Simulation summary

Q: What does r²SCAN give for Ni3GaB (P6_3/mmc, hexagonal)?
A: The product of resistivity and electron mean free path along the least favourable axis is 12.0 ×10⁻¹⁶ Ω m².

Q: What does HSE06 with spin–orbit coupling give for hole-type charge carriers in ordered GeTe0.8Se0.2 (C2/m, monoclinic)?
A: The Seebeck coefficient at 900 K and a carrier concentration of 1e+19 cm⁻³ is 242 uV/K, the Seebeck coefficient at 900 K and a carrier concentration of 1e+20 cm⁻³ is 206 uV/K and the Seebeck coefficient at 900 K and a carrier concentration of 1e+21 cm⁻³ is 94 uV/K.

Task: estimate the GGA-PBEsol result for Mg3Zn2HgS6 (P3m1, trigonal).
Answer: lowest zone-centre optic mode frequency (negative when imaginary) 25.75 cm^-1

Task: estimate the r²SCAN result for CALGO (I4mm, tetragonal).
Answer: average gadolinium spin moment with its induced spin polarisation included 7 Bohr magnetons

Q: What does r2SCAN+SOC give for a (100) slab of YZnSn2 (P4/nmm, tetragonal) (d_slab = 8.6 Å)?
A: The density of states N(E) averaged over approximately E_F ± 0.2 eV is 0.397 states/eV per atom.

Task: estimate the r2SCAN+rVV10 result for K4Np3PuSe8 (R-3m, rhombohedral).
Answer: mean atomic volume 30 Å^3/atom

Q: What does r²SCAN give for Y2W2O9 (P21/c)?
A: The splitting of the top two valence bands is 0.00 eV.

Task: estimate the r²SCAN result for Au4In3Sn (Pmm2, orthorhombic).
Answer: principal component of the electric field gradient at the tin site 5.14 ×10²¹ V/m² and (V_xx − V_yy)/V_zz at the Sn site 0.95

Q: What does r2SCAN with HSE06 band edges give for a lithium atom occupying a calcium lattice site in calcium orthostannate (Imma, orthorhombic) (on the 4e position, fractional coordinates 0, 0.25, 0.61) (remark: further charges may be stable)?
A: The (0/1-) defect level above the top of the valence band is 1.11 eV and the (0/1-) defect level below the bottom of the conduction band is 2.63 eV.

Experimentally, TiO2 (phase not stated) has a formation enthalpy of -944.7 kJ/mol (298 K).
Task: estimate the LDA result for bronze-phase titanium dioxide (remark: doubtful: it includes the strain energy of another functional's geometry).
Answer: ΔH_f -3.4 eV/atom

Task: estimate the r2SCAN-L result for Zr3Pt2NiGe3 (P3m1) (+1% biaxial strain in the (11-20) plane).
Answer: calculated bandgap energy 0.8 eV

Q: What does HSE give for a bromine atom occupying a selenium lattice site in GeIrSe (P2_1, monoclinic) (Wyckoff position 2a (0.34, 0.26, 0.94))?
A: The (1+/0) defect level above the top of the valence band is 0.79 eV, the (1+/0) defect level below the bottom of the conduction band is 0.56 eV, the (0/1-) defect level above the top of the valence band is 0.91 eV and the (0/1-) defect level below the bottom of the conduction band is 0.44 eV.

Task: estimate the r²SCAN result for Ag3Sb3O6(PO4)2 (P21/c).
Answer: slope of E_g versus pressure 52.5 meV/GPa, calculated ∂E_g/∂(ln V) -6.05 eV, calculated change in the smallest direct energy gap per unit volumetric strain -5.88 eV and hydrostatic bulk modulus 115 GPa

Q: What does HSE give for a pair made of an aluminum atom occupying a silicon lattice site and a carbon atom occupying a nitrogen lattice site in sinoite (disilicon dinitride oxide)?
A: The E_bind (Al_Si^0 + C_N^0 ⇌ (Al_Si-C_N)^0, positive = bound) is 0.11 eV, the E_bind (Al_Si^1- + C_N^0 ⇌ (Al_Si-C_N)^1-, positive = bound) is -0.35 eV and the E_bind (Al_Si^1- + C_N^1- ⇌ (Al_Si-C_N)^2-, positive = bound) is -1.49 eV.

Q: What does r²SCAN give for Hf2GaSi (Amm2, orthorhombic)?
A: The mean atomic volume is 18 Å^3/atom.

Q: What does GGA-PBEsol give for ordered AlP0.8As0.2 (R-3m, rhombohedral)?
A: The density of states N(E) averaged over approximately E_F ± 0.2 eV is 0.310 states/eV per atom, the Voigt–Reuss–Hill shear modulus is 51.62 GPa, the Young's modulus (Voigt–Reuss–Hill average) is 132.8 GPa, the C11 is 170.3 GPa, the C12 is 66.32 GPa and the C13 is 76.20 GPa.